* olivine-type Ca$_{2}$SiSe$_{4}$(100) surface, top layer Ca, then 2 Se: r²SCAN+rVV10 E$_{surf}$ 0.58 J m⁻²